Simulation summary

At the r2SCAN level, Ga9Rh2Mg3 in Immm, orthorhombic shows a field gradient Vzz (Rh) of -0.80 ×10²¹ V/m² and a field gradient's asymmetry (Rh) of 0.23.
At the Boltzmann equation in PET-MAD, on a structure that the potential relaxed and DFT didn't level, BeZnSe2 in R3m, rhombohedral (temperature: 300) shows a mean lattice thermal conductivity at 300 K by the Boltzmann equation in a learned potential of 24.38 W/(m K), a lattice thermal conductivity in its best direction at 300 K by the Boltzmann equation in a learned potential of 26.33 W/(m K), a lattice thermal conductivity in its worst direction at 300 K by the Boltzmann equation in a learned potential of 20.47 W/(m K), a ratio of the best direction's lattice thermal conductivity to the worst's at 300 K by the Boltzmann equation in a learned potential of 1.29, a mean lattice thermal conductivity with one isotope of each element at 300 K by the Boltzmann equation in a learned potential of 26.94 W/(m K) and a mean width of the phonons, as a share of their frequency, at 300 K by the Boltzmann equation in a learned potential of 0.65 %.